Calculated properties

Sr2RhPt3Sn4 [P-4m2] | DFT (r2SCAN) | crystal density 9.73 g/cm³
Ca9Ru2O9 [I4/mmm, no. 139] | DFT (r2SCAN) | crystal density 4.24 g/cm³ | formation energy ΔE_cp relative to the most competing phases 162 meV/atom | cohesive energy per atom 5.58 eV per atom | total density of states (TDOS) at E_F 0.14 per eV per atom
Zr15Ni16Sn14Sb2 [I-42m, no. 121] | DFT (r2SCAN) | crystal density 7.69 g/cm³ | formation energy ΔE_cp relative to the most competing phases 40 meV/atom | cohesive energy per atom 5.18 eV per atom | total density of states (TDOS) at E_F 0.42 per eV per atom
RhMoO4 [Cmmm, no. 65] | r2SCAN+U | crystal density 6.70 g/cm³ | formation energy ΔE_cp relative to the most competing phases -12 meV/atom | total density of states (TDOS) at E_F 0.13 per eV per atom